Simulation summary

Mg2InAsN4 (space group Pmn21)
functional: hybrid DFT (HSE06)
lattice thermal conductivity along a at 300 K by the Boltzmann equation in HSE06: 42.46 W/(m K)
lattice thermal conductivity along b at 300 K by the Boltzmann equation in HSE06: 32.34 W/(m K)
lattice thermal conductivity along c at 300 K by the Boltzmann equation in HSE06: 43.20 W/(m K)
free path beyond which half of the heat is carried at 300 K by the Boltzmann equation in HSE06: 462.5 nm
mean lattice thermal conductivity with one isotope of each element at 300 K by the Boltzmann equation in HSE06: 39.91 W/(m K)
share of the heat-carrying phonons' scattering that is by four-phonon collisions at 300 K by the Boltzmann equation in HSE06: 2.5 %

CsLi6NbO6 (space group R-3m)
functional: hybrid DFT (HSE06)
lattice thermal conductivity along a at 300 K by the Boltzmann equation in HSE06: 4.98 W/(m K)
lattice thermal conductivity along b at 300 K by the Boltzmann equation in HSE06: 4.98 W/(m K)
lattice thermal conductivity along c at 300 K by the Boltzmann equation in HSE06: 5.16 W/(m K)
free path beyond which half of the heat is carried at 300 K by the Boltzmann equation in HSE06: 35.5 nm
mean lattice thermal conductivity with one isotope of each element at 300 K by the Boltzmann equation in HSE06: 5.08 W/(m K)
share of the heat-carrying phonons' scattering that is by four-phonon collisions at 300 K by the Boltzmann equation in HSE06: 4.8 %

Hf3O3N2 (space group Cmcm)
functional: hybrid DFT (HSE06)
lattice thermal conductivity along a at 300 K by the Boltzmann equation in HSE06: 17.28 W/(m K)
lattice thermal conductivity along b at 300 K by the Boltzmann equation in HSE06: 12.89 W/(m K)
lattice thermal conductivity along c at 300 K by the Boltzmann equation in HSE06: 18.45 W/(m K)
free path beyond which half of the heat is carried at 300 K by the Boltzmann equation in HSE06: 108.9 nm
mean lattice thermal conductivity with one isotope of each element at 300 K by the Boltzmann equation in HSE06: 16.27 W/(m K)
share of the heat-carrying phonons' scattering that is by four-phonon collisions at 300 K by the Boltzmann equation in HSE06: 4.7 %